Simulation summary

Cd4SnSiO8 (I-4, tetragonal) / RPBE / unit cell volume 453.7 Å³ / number of atoms in the cell 28 / volume per atom 16.20 Å³
Ti2WAl2 (P4/mbm) / PBEsol / unit cell volume 156.9 Å³ / number of atoms in the cell 10
Li2GeO3 (Cmc21) / r2SCAN+D3 / unit cell volume (Z = 4) 248.9 Å³
LaGaN2 (P21/c, monoclinic) / PBE / unit cell volume 247.5 Å³ / number of formula units Z 4 / volume per atom 15.47 Å³
HfPt7 (I4/mmm, tetragonal) / MACE-MPA-0 (machine-learned potential) / unit cell volume (Z = 2) 256.1 Å³
C4HP5 (P21/c) / rVV10 / unit cell volume 729.5 Å³ / number of formula units Z 4
LiCu3SiS4 (P-43m) / r2SCAN / unit cell volume (9 atoms) 145.3 Å³
PdNiGe2 (Pmn21, orthorhombic) / PBEsol / unit cell volume (8 atoms) 116.5 Å³
MnSO4 (Cmcm, orthorhombic) / MACE-MPA-0 (machine-learned potential) / unit cell volume 310.1 Å³ / number of atoms in the cell 24
Zr3S2Se4 (P-3m1, trigonal) / r2SCAN+D3(BJ) / unit cell volume (Z = 1) 221.1 Å³
Zr2Mn3Ga (P63/mmc, hexagonal) / PBE / unit cell volume 178.3 Å³ / number of formula units Z 2
Ta5WMo6 (Immm, orthorhombic) / r2SCAN / unit cell volume 395.3 Å³ / number of formula units Z 2
BaNb2O6 (Pbam) / N12 / unit cell volume (18 atoms) 245.3 Å³
CdHg3SSeTe2 (Cm, monoclinic) / r2SCAN0+SOC / unit cell volume 486.4 Å³ / number of atoms in the cell 16 / volume per atom 30.40 Å³
SrEuSe2 (P-3m1, trigonal) / r2SCAN / unit cell volume (4 atoms) 121.8 Å³
TiMoS2Se2 (P3m1, trigonal) / rVV10 / unit cell volume 123.0 Å³ / number of formula units Z 1